r²SCAN+rVV10 run on Cs4In3PuBr12 (Im-3m) finished: Fermi-level density of states g(EF) in the presence of SOC = 0.07 per eV per atom
r2SCAN meta-GGA run on beta-LiPb (Pm-3m, No. 221) finished: Fermi-level density of states g(EF) in the presence of SOC = 0.33 per eV per atom
r2SCAN meta-GGA run on intermetallic MgZrPtAg (F-43m, No. 216) finished: Fermi-level density of states g(EF) in the presence of SOC = 0.62 per eV per atom
r²SCAN+rVV10 run on RbTl2(CO3)2 (P-1, No. 2) finished: Fermi-level density of states g(EF) in the presence of SOC = 0.15 per eV per atom
r2SCAN meta-GGA run on intermetallic Y2PdSn6 (Cmmm, No. 65) finished: Fermi-level density of states g(EF) in the presence of SOC = 0.32 per eV per atom
r²SCAN+rVV10 run on thallium silver palladium chloride (Tl2AgPdCl6) (I4/m, No. 87) finished: Fermi-level density of states g(EF) in the presence of SOC = 0.21 per eV per atom
r²SCAN+rVV10 run on AcAu2Br8 (I422) finished: Fermi-level density of states g(EF) in the presence of SOC = 0.39 per eV per atom
r²SCAN+rVV10 run on intermetallic CaEuAu2Bi2 (P3m1, No. 156) finished: Fermi-level density of states g(EF) in the presence of SOC = 0.10 per eV per atom
r2SCAN meta-GGA run on V2Rh6Pt (C2/m) finished: Fermi-level density of states g(EF) in the presence of SOC = 1.07 per eV per atom, spin-orbit-corrected cohesive energy E_coh = 5.43 eV atom⁻¹
r2SCAN meta-GGA run on intermetallic Ca2Pt3GaAl4 (P-4m2, No. 115) finished: Fermi-level density of states g(EF) in the presence of SOC = 0.43 per eV per atom
r2SCAN meta-GGA run on MnIrGe2 (Pmmn) finished: Fermi-level density of states g(EF) in the presence of SOC = 0.40 per eV per atom
r2SCAN meta-GGA run on Mg3MnAu12 (P4/mmm) finished: Fermi-level density of states g(EF) in the presence of SOC = 0.30 per eV per atom
r2SCAN meta-GGA run on tantalum niobium phosphide (TaNbP) (Pnma, No. 62) finished: Fermi-level density of states g(EF) in the presence of SOC = 0.50 per eV per atom, spin-orbit-corrected cohesive energy E_coh = 6.57 eV atom⁻¹
r2SCAN meta-GGA run on CuPtPSe2 (Cmc21, No. 36) finished: Fermi-level density of states g(EF) in the presence of SOC = 0.07 per eV per atom
r2SCAN meta-GGA run on Pt7InGe2Bi2 (I4/mmm, No. 139) finished: Fermi-level density of states g(EF) in the presence of SOC = 0.55 per eV per atom
r2SCAN meta-GGA run on intermetallic Ti4NbNi5Sn5 (R3m, No. 160) finished: Fermi-level density of states g(EF) in the presence of SOC = 0.30 per eV per atom